Calculations on In4BAs2PSb2 (Cm) with r2SCAN yield a volume of the unit cell (Z = 2) of 536.2 Å³. Calculations on AgSrLaTeO6 (F-43m) with SevenNet-0 (machine-learned potential) yield a unit cell volume of 580.6 Å³, a number of formula units Z of 4 and a volume per atom of 14.52 Å³. With rVV10, we obtain for C10H8BCl2N2 (P-1) a cell volume of 498.1 Å³, a number of atoms in the cell of 46 and a volume per atom of 10.83 Å³. Calculations on Ba2LaAu (P4/mmm) with r2SCAN+SOC yield a volume of the conventional unit cell (4 atoms) of 163.0 Å³. With HSE06, we obtain for Pb2ZnSSe2 (Imm2) a cell volume of 299.0 Å³ and a number of atoms in the cell of 12. With r2SCAN+rVV10, we obtain for C12H12CuN2O2S (P-1) a conventional cell volume (60 atoms) of 611.4 Å³ and a volume per atom of 10.19 Å³. Calculations on TiCoCu (Imma) with PBEsol yield a unit cell volume (12 atoms) of 147.9 Å³. Calculations on Cu3RhAl4 (Cmmm) with LDA yield a unit-cell volume (Z = 2) of 202.2 Å³ and a volume per atom of 12.64 Å³. Calculations on NiW2O7 (P2_1) with r2SCAN+U+rVV10 yield a cell volume V (20 atoms) of 221.0 Å³ and a volume per atom of 11.05 Å³. Calculations on V2MnH6 (I4/mmm) with r2SCAN yield a volume of the unit cell (18 atoms) of 121.1 Å³. With r2SCAN+D4, we obtain for (C3N3Cl3)(CCl4) (P3) a volume of the unit cell (Z = 1) of 396.3 Å³ and a volume per atom of 28.31 Å³. With LDA, we obtain for BN (P-6m2) a volume of the conventional unit cell (4 atoms) of 34.61 Å³ and a volume per atom of 8.652 Å³. Calculations on BaMgS2 (Pnma) with PBEsol yield a unit cell volume of 405.3 Å³, a number of formula units Z of 4 and a volume per atom of 25.33 Å³. Calculations on AgCo2InTe6 (P21) with r2SCAN+rVV10 yield a cell volume V (80 atoms) of 2154 Å³. With vdW-DF3-opt2, we obtain for Zr4PSBr4 (Pm) a unit cell volume of 229.0 Å³ and a number of atoms in the cell of 10. Calculations on Ni2SbTe2 (P6_3/mmc) with r2SCAN+rVV10 yield a volume of the unit cell of 208.3 Å³ and a number of atoms in the cell of 10. Calculations on Ga4PAs3 (I-42m) with PET-OMat-S (machine-learned potential) yield a volume of the unit cell of 368.7 Å³ and a number of formula units Z of 2. Calculations on fcc Ru with r2SCAN yield a unit cell volume (4 atoms) of 54.25 Å³. With r2SCAN, we obtain for Ta2Os (I4/mcm) a volume of the unit cell of 210.5 Å³ and a number of formula units Z of 4. Calculations on BaPb4Te2S3 (Imm2) with r2SCAN yield a unit cell volume (20 atoms) of 625.5 Å³. Calculations on Pb2SiS4 (P2_1/m) with SevenNet-l3i5 (machine-learned potential) yield a cell volume V of 366.9 Å³ and a number of atoms in the cell of 14. Calculations on Cu16Zn8Sn7AsPTe7Se24 (Cm) with HSEsol yield a unit-cell volume of 3022 Å³ and a number of formula units Z of 2. With rev-vdW-DF2, we obtain for In4TeSeS2 (Pm) a unit cell volume (8 atoms) of 239.1 Å³. With r2SCAN+rVV10, we obtain for GaAlSe3 (Cc) a cell volume of 495.2 Å³ and a number of atoms in the cell of 20.